Computed values

Task: estimate the PBEsol result for orthorhombic GaVO$_4$ (gallium vanadate) (Pnc2, no. 30).
Answer: conventional cell volume 117.0 Å³ and number of atoms in the cell 12

Task: estimate the MACE-MPA-0+D3(BJ) (machine-learned potential) result for rhombohedral Ba$_2$TeBr$_2$ (R-3m, no. 166).
Answer: conventional cell volume (hexagonal axes, Z = 3) 631.4 Å³

Q: What does r2SCAN+rVV10 give for hexagonal Co$_4$PtNi (P-6m2, no. 187)?
A: The conventional cell volume is 69.63 Å³, the number of formula units Z is 1 and the volume per atom is 11.61 Å³.

Task: estimate the PET-OMat-S (machine-learned potential) result for hexagonal NbMoSi (P-62m, no. 189).
Answer: conventional cell volume (Z = 3) 140.3 Å³ and volume per atom 15.59 Å³

Q: What does r²SCAN give for CdMgO2 (I-42d)?
A: The conventional cell volume is 222.3 Å³ and the number of formula units Z is 4.

Q: What does PBEsol give for TiVO4 (R-3m)?
A: The conventional cell volume (hexagonal axes) is 159.8 Å³ and the number of atoms in the cell is 18.

Task: estimate the PBE result for tetragonal BaCo$_2$N$_2$ (I4/mcm, no. 140).
Answer: conventional cell volume 335.4 Å³ and number of atoms in the cell 20

Q: What does r2SCAN+U give for orthorhombic RbZnNiF$_6$ (Imma, no. 74)?
A: The conventional cell volume is 519.5 Å³, the number of formula units Z is 4 and the volume per atom is 14.43 Å³.

Q: What does LDA give for HfSnO4 (Cmmm)?
A: The conventional cell volume is 144.0 Å³ and the number of atoms in the cell is 12.

Task: estimate the r2SCAN+D3 result for sodium beta-alumina (NaAl$_{11}$O$_{17}$).
Answer: conventional cell volume (58 atoms) 607.3 Å³

Q: What does r2SCAN+rVV10 give for cubic Dy$_2$CdS$_4$ (Fd-3m, no. 227)?
A: The conventional cell volume (56 atoms) is 1401 Å³ and the volume per atom is 25.01 Å³.

Task: estimate the PBE result for trigonal In$_4$GaAlSb$_6$ (P3m1, no. 156).
Answer: conventional cell volume (12 atoms) 412.4 Å³

Task: estimate the r²SCAN result for tetragonal LuSbO$_4$ (I4$_1$/a, no. 88).
Answer: conventional cell volume (24 atoms) 290.2 Å³

Task: estimate the PBEsol result for monoclinic GaNbO$_4$ (gallium niobate) (C2/m, no. 12).
Answer: conventional cell volume 298.8 Å³ and number of formula units Z 4

Q: What does PBEsol give for rhombohedral CdZnSeTe (R3m, no. 160)?
A: The conventional cell volume (hexagonal axes) is 270.4 Å³, the number of formula units Z is 3 and the volume per atom is 22.54 Å³.

Q: What does r2SCAN0 give for triclinic La$_2$YTl$_3$S$_3$TeSe$_2$ (P1, no. 1)?
A: The conventional cell volume (Z = 1) is 370.5 Å³.